DFT results

r2SCAN run on Hf8Pd3Ag (P4/mmm) finished: unscreened Drude plasma frequency ħω_p = 3.89 eV, minimum unscreened plasma energy over polarizations = 2.83 eV, lowest plasmon energy ħω_pl = 13.27 eV, solar absorptivity of the opaque material = 42 %, light transmittance τv of a 10 nm layer = 20 %, width of the photon-energy range with hyperbolic dispersion = 0.00 eV
r2SCAN run on Sc2PdAgGa4 (Amm2) finished: unscreened Drude plasma frequency ħω_p = 3.43 eV, minimum unscreened plasma energy over polarizations = 2.48 eV, lowest plasmon energy ħω_pl = 13.89 eV, Q_LSP (−ε′/ε″) at 633 nm = 0.01, solar absorptivity of the opaque material = 43 %, light transmittance τv of a 10 nm layer = 22 %
r2SCAN run on Mg3Pt2Zn (Cmmm) finished: unscreened Drude plasma frequency ħω_p = 7.02 eV, minimum unscreened plasma energy over polarizations = 6.97 eV, lowest plasmon energy ħω_pl = 14.41 eV, Q_LSP (−ε′/ε″) at 633 nm = 1.8, solar absorptivity of the opaque material = 20 %, light transmittance τv of a 10 nm layer = 31 %
r2SCAN run on Pu3CSb (Pm-3m) finished: unscreened Drude plasma frequency ħω_p = 1.80 eV, solar absorptivity of the opaque material = 56 %, light transmittance τv of a 10 nm layer = 31 %, mean interband ε″ (800–2500 nm) = 18
r2SCAN run on Pd5In (C2/m) finished: unscreened Drude plasma frequency ħω_p = 4.89 eV, minimum unscreened plasma energy over polarizations = 4.21 eV, Q_LSP (−ε′/ε″) at 633 nm = 0.52, solar absorptivity of the opaque material = 33 %, light transmittance τv of a 10 nm layer = 27 %, width of the photon-energy range with hyperbolic dispersion = 0.00 eV
r2SCAN run on BaCa2Au9 (R-3m) finished: unscreened Drude plasma frequency ħω_p = 3.95 eV, minimum unscreened plasma energy over polarizations = 3.74 eV, Q_LSP (−ε′/ε″) at 633 nm = 1.3, solar absorptivity of the opaque material = 32 %, light transmittance τv of a 10 nm layer = 45 %, width of the photon-energy range with hyperbolic dispersion = 0.00 eV
r2SCAN run on PaNiRh2 (P4/mmm) finished: unscreened Drude plasma frequency ħω_p = 4.69 eV, minimum unscreened plasma energy over polarizations = 4.40 eV, lowest plasmon energy ħω_pl = 11.95 eV, solar absorptivity of the opaque material = 50 %, light transmittance τv of a 10 nm layer = 22 %, width of the photon-energy range with hyperbolic dispersion = 0.00 eV
r2SCAN run on TiMnIr2 (Fm-3m) finished: unscreened Drude plasma frequency ħω_p = 2.59 eV, lowest plasmon energy ħω_pl = 20.80 eV, solar absorptivity of the opaque material = 43 %, light transmittance τv of a 10 nm layer = 12 %, mean interband ε″ (800–2500 nm) = 38
r2SCAN run on Ca5AuSi2 (I4/mcm) finished: unscreened Drude plasma frequency ħω_p = 2.17 eV, minimum unscreened plasma energy over polarizations = 2.02 eV, lowest plasmon energy ħω_pl = 11.79 eV, solar absorptivity of the opaque material = 53 %, light transmittance τv of a 10 nm layer = 36 %, width of the photon-energy range with hyperbolic dispersion = 0.00 eV
r2SCAN run on Pd5GaSe (P4/mmm) finished: unscreened Drude plasma frequency ħω_p = 3.33 eV, Q_LSP (−ε′/ε″) at 633 nm = 0.45, solar absorptivity of the opaque material = 38 %, light transmittance τv of a 10 nm layer = 23 %, width of the photon-energy range with hyperbolic dispersion = 0.00 eV, mean interband ε″ (800–2500 nm) = 42
r2SCAN run on Mg2Cu3Zn (P63/mmc) finished: unscreened Drude plasma frequency ħω_p = 5.97 eV, minimum unscreened plasma energy over polarizations = 4.68 eV, lowest plasmon energy ħω_pl = 11.78 eV, Q_LSP (−ε′/ε″) at 633 nm = 1.3, solar absorptivity of the opaque material = 22 %, light transmittance τv of a 10 nm layer = 28 %
r2SCAN run on MgAu2Zn2Ga2 (C2/m) finished: unscreened Drude plasma frequency ħω_p = 7.56 eV, minimum unscreened plasma energy over polarizations = 7.21 eV, lowest plasmon energy ħω_pl = 13.39 eV, Q_LSP (−ε′/ε″) at 633 nm = 0.10, solar absorptivity of the opaque material = 29 %, light transmittance τv of a 10 nm layer = 15 %